r²SCAN+rVV10 gives monoclinic SrCaNi (space group No. 11) a nearest neighbours (Ni–Ni) of 2.28 Å, a nearest neighbours (Ca–Ni) of 2.80 Å and a nearest neighbours (Sr–Ni) of 3.05 Å. r²SCAN+rVV10 predicts that tetragonal LaSnSe (space group No. 139) has a nearest neighbours (Sn–Sn) of 2.97 Å and a nearest neighbours (La–Se) of 3.05 Å. r2SCAN gives trigonal Nd₂H₂SeS (space group No. 164) a nearest neighbours (Nd–H) of 2.29 Å, a nearest neighbours (Nd–S) of 2.97 Å and a nearest neighbours (H–Se) of 3.05 Å. r2SCAN gives Y3Mg3AgGa2 (space group P-62m) a nearest neighbours (Mg–Ag) of 2.83 Å, a nearest neighbours (Mg–Ga) of 2.84 Å and a nearest neighbours (Y–Ga) of 3.10 Å. r²SCAN+U predicts that tetragonal CaFeF₄ (space group No. 140) has a nearest neighbours (Fe–F) of 2.02 Å and a nearest neighbours (Ca–F) of 2.33 Å. r²SCAN+rVV10 predicts that triclinic C₈H₈I₂NO₂Rh (space group No. 2) has a nearest neighbours (H–C) of 1.08 Å, a nearest neighbours (C–O) of 1.14 Å, a nearest neighbours (N–C) of 1.35 Å, a nearest neighbours (Rh–C) of 1.83 Å and a nearest neighbours (Rh–I) of 2.68 Å. r2SCAN predicts that hexagonal K₂GeF₆ (space group No. 186) has a nearest neighbours (Ge–F) of 1.80 Å and a nearest neighbours (K–F) of 2.80 Å. r2SCAN gives rhombohedral Ti₂PS (space group No. 160) a nearest neighbours (Ti–P) of 2.42 Å and a nearest neighbours (Ti–S) of 2.54 Å.